First-principles data

crystal & symmetry & method & energy above hull [meV/atom] & cohesive energy [eV/atom] & density [g/cm³] \\
\hline
Sc(NH3)3Cl3 & P-1, No. 2 & r²SCAN+rVV10 & 0.0 & 3.73 & 1.80 \\